Calculated properties

Task: estimate the PBEsol result for orthorhombic NbHg (#51).
Answer: volume of the conventional unit cell 73.71 Å³ and number of atoms in the cell 4

Task: estimate the r2SCAN+rVV10 result for Sr2Li2STeF2 (P4mm).
Answer: conventional cell volume (8 atoms) 156.3 Å³ and volume per atom 19.53 Å³

Task: estimate the mBEEF result for tetragonal Ta$_{3}$Nb$_{3}$Ru$_{2}$ (#107).
Answer: conventional cell volume (16 atoms) 262.1 Å³

Task: estimate the PBEsol result for rhombohedral TiMoGe (#160).
Answer: unit cell volume (hexagonal axes, 9 atoms) 144.7 Å³ and volume per atom 16.08 Å³

Q: What does r²SCAN give for HfFe2Sn3 (Cmmm)?
A: The cell volume is 233.4 Å³ and the number of formula units Z is 2.

Task: estimate the PET-OMat-S (machine-learned potential) result for tetragonal Mn$_{2}$OSe (#115).
Answer: unit cell volume (Z = 1) 78.16 Å³ and volume per atom 19.54 Å³

Task: estimate the r2SCAN+SOC result for FrSr2F5 (I4/mmm, #139).
Answer: volume of the conventional unit cell 325.1 Å³, number of formula units Z 2 and volume per atom 20.32 Å³

Task: estimate the PBEsol result for tetragonal HfZr$_{3}$Se$_{8}$ (#123).
Answer: volume of the conventional unit cell 274.8 Å³, number of formula units Z 1 and volume per atom 22.90 Å³

Q: What does rigid-ion Morse (force field) give for orthorhombic SrZn$_{2}$O$_{3}$ (#71)?
A: The unit cell volume (12 atoms) is 144.9 Å³ and the volume per atom is 12.07 Å³.

Task: estimate the vdW-DF-cx result for CsCl-type ScAu.
Answer: cell volume V 37.90 Å³ and number of formula units Z 1

Task: estimate the r²SCAN result for rhombohedral In$_{3}$AlP$_{3}$As (#160).
Answer: unit-cell volume (hexagonal axes, 24 atoms) 598.5 Å³

Task: estimate the LDA result for zinc-blende aluminium arsenide.
Answer: unit-cell volume 179.0 Å³ and number of formula units Z 4

Q: What does PET-OMAD-S (machine-learned potential) give for monoclinic TaNb$_{2}$N$_{3}$ (#12)?
A: The cell volume (24 atoms) is 252.3 Å³ and the volume per atom is 10.51 Å³.

Task: estimate the r2SCAN+D4 result for cubic Li$_{6}$PO$_{5}$I (#216).
Answer: unit cell volume (Z = 4) 586.7 Å³ and volume per atom 11.28 Å³

Task: estimate the r2SCAN+rVV10 result for monoclinic MgPt$_{2}$Ni (#12).
Answer: conventional cell volume 111.4 Å³, number of formula units Z 2 and volume per atom 13.93 Å³

Q: What does r2SCAN+rVV10 give for rhombohedral KSmSe$_{2}$ (#166)?
A: The volume of the unit cell (hexagonal axes, 12 atoms) is 355.6 Å³.

Q: What does PBEsol give for orthorhombic Ga$_{3}$AlAs$_{3}$N (#25)?
A: The unit cell volume is 151.9 Å³ and the number of formula units Z is 1.

Task: estimate the PBE result for rhombohedral PbSiAs$_{2}$ (#160).
Answer: unit-cell volume (hexagonal axes) 349.4 Å³, number of atoms in the cell 12 and volume per atom 29.12 Å³

Task: estimate the r2SCANh result for orthorhombic Rb$_{4}$AuI$_{3}$ (#65).
Answer: volume of the conventional unit cell 779.4 Å³, number of formula units Z 2 and volume per atom 48.71 Å³

Q: What does PBEsol give for triclinic Ga$_{3}$AlP$_{2}$SbAs (#1)?
A: The conventional cell volume (16 atoms) is 363.5 Å³.

Q: What does OFR2 give for rhombohedral CdSnPAs (#160)?
A: The unit cell volume (hexagonal axes) is 320.6 Å³ and the number of atoms in the cell is 12.

Q: What does PET-MAD-S 1.6 (machine-learned potential) give for Mo4ZnSiC2 (P-6m2)?
A: The cell volume V (8 atoms) is 104.3 Å³ and the volume per atom is 13.04 Å³.

Q: What does r²SCAN give for hexagonal WPt$_{3}$ (#194)?
A: The volume of the unit cell is 122.2 Å³ and the number of formula units Z is 2.

Task: estimate the r2SCAN+rVV10 result for trigonal TiVSnC (#164).
Answer: unit cell volume 112.2 Å³, number of formula units Z 2 and volume per atom 14.03 Å³